monoclinic HfO2 (P21/c), In on Hf's site next to interstitial H by PBE0 → binding energy for (In(Hf)-H(i))[+] from In(Hf)[0] + H(i)[+] (energy released on pairing) 0.29 eV, binding energy for (In(Hf)-H(i))[0] from In(Hf)[-] + H(i)[+] (energy released on pairing) 0.48 eV, binding energy for (In(Hf)-H(i))[2-] from In(Hf)[-] + H(i)[-] (energy released on pairing) -0.13 eV